Formula & Space group & Functional & Remark & Result \\
\hline
ZnIn$_2$GeN$_4$ & I$\bar{4}$2m, no. 121 & r²SCAN+rVV10 & - & unit cell volume 212.5 Å³; number of atoms in the cell 16 \\
Nb$_2$V$_4$InSn & Amm2, no. 38 & DFT (r2SCAN) & - & unit cell volume 269.8 Å³; number of atoms in the cell 16 \\
Heusler LuCu$_2$In & Fm$\bar{3}$m, no. 225 & PET-MAD-S 1.6 (machine-learned potential) & - & unit cell volume 273.4 Å³; number of formula units Z 4 \\
spinel Lu$_2$CdSe$_4$ & - & r²SCAN+rVV10 & - & unit cell volume 1520 Å³; number of formula units Z 8 \\
TiW$_5$ & P$\bar{3}$m1, no. 164 & SevenNet-l3i5 (machine-learned potential) & - & unit cell volume (6 atoms) 96.88 Å³ \\
Pd$_2$ZrSn & Fm$\bar{3}$m, no. 225 & LAK & - & unit cell volume 302.9 Å³; number of formula units Z 4; volume per atom 18.93 Å³ \\
AuGaTe2 & I-42d & r²SCAN+rVV10 & - & unit cell volume 473.3 Å³; number of atoms in the cell 16 \\
Ca2HgTeO6 & P-1 & DFT (r2SCAN) & - & unit cell volume (Z = 2) 272.2 Å³ \\
ZrGeO4 & I41/a & RPBE & - & unit cell volume 264.2 Å³; number of formula units Z 4; volume per atom 11.01 Å³ \\
TlNpSe2Cl & P21/m & r²SCAN+rVV10 & - & unit cell volume (10 atoms) 311.0 Å³ \\
CoFe & P-6m2 & MACE-MPA-0 (machine-learned potential) & - & unit cell volume 23.17 Å³; number of formula units Z 1 \\
Ti$_4$InC$_2$Se & P$\bar{6}$m2, no. 187 & DFT (r2SCAN) & - & unit cell volume 114.0 Å³; number of formula units Z 1 \\
SnTe$_2$ & P$\bar{3}$m1, no. 164 & PBE+D3(BJ) & - & unit cell volume (3 atoms) 91.00 Å³; volume per atom 30.33 Å³ \\
Sr$_3$Pb$_5$O$_8$ & Cm, no. 8 & hybrid DFT (HSE06) & - & unit cell volume 587.1 Å³; number of formula units Z 2 \\
LiCo3C & Pm-3m & MS-PBEl & doubtful & unit cell volume (5 atoms) 53.72 Å³; volume per atom 10.74 Å³ \\
NiAgCuAl & F$\bar{4}$3m, no. 216 & PW91 & - & unit cell volume 220.4 Å³; number of atoms in the cell 16 \\
α-SnS & Pnma, no. 62 & DFT (LDA) & - & unit cell volume 185.3 Å³; number of atoms in the cell 8 \\
Ca4Cd3CuO8 & I4/mmm & DFT (PBEsol) & - & unit cell volume (Z = 2) 430.4 Å³ \\
PbSnSe$_2$ & P4mm, no. 99 & vdW-DF3-opt2 & - & unit cell volume 113.5 Å³; number of atoms in the cell 4 \\
Sc$_3$GaN$_2$ & P6$_3$/mmc, no. 194 & DFT (r2SCAN) & - & unit cell volume 172.0 Å³; number of atoms in the cell 12 \\
Cd$_3$S$_2$Te & C2/m, no. 12 & MACE-MPA-0 (machine-learned potential) & - & unit cell volume 572.6 Å³; number of atoms in the cell 24 \\
PbSnS$_2$ & Pmc2$_1$, no. 26 & r²SCAN+rVV10 & - & unit cell volume 201.7 Å³; number of formula units Z 2 \\
SrAg$_4$As$_2$ & R$\bar{3}$m, no. 166 & DFT (PBE) & - & unit cell volume (hexagonal axes) 450.2 Å³; number of formula units Z 3 \\
Kr & R$\bar{3}$m, no. 166 & PET-OMAD-S+D3(BJ) (machine-learned potential) & - & unit cell volume (hexagonal axes) 1183 Å³; number of atoms in the cell 9; volume per atom 131.5 Å³ \\
GeSiO$_4$ & P$\bar{4}$2$_1$m, no. 113 & CHGNet 0.3.0 (machine-learned potential) & - & unit cell volume (12 atoms) 106.2 Å³ \\
MnInGe & I4mm, no. 107 & DFT (PBEsol) & - & unit cell volume 98.32 Å³; number of formula units Z 2 \\
cubic BaSnO$_3$ & Pm$\bar{3}$m, no. 221 & vdW-DF-cx & - & unit cell volume (5 atoms) 70.35 Å³ \\
CaAlGaSe$_4$ & I$\bar{4}$, no. 82 & PET-MAD-S 1.6 (machine-learned potential) & - & unit cell volume (14 atoms) 376.7 Å³ \\
CsHoZnTe3 & Cmcm & r²SCAN+rVV10 & - & unit cell volume 845.3 Å³; number of atoms in the cell 24; volume per atom 35.22 Å³ \\
Ga5AlP6 & Cm & DFT (PBE) & - & unit cell volume 504.5 Å³; number of formula units Z 2; volume per atom 21.02 Å³ \\
Mn$_2$SeTe & P$\bar{6}$m2, no. 187 & MACE-MPA-0 (machine-learned potential) & not the ground state & unit cell volume 87.10 Å³; number of formula units Z 1; volume per atom 21.78 Å³ \\
RbNiMn$_3$O$_8$ & C2/m, no. 12 & PBE+U & - & unit cell volume (Z = 2) 406.9 Å³ \\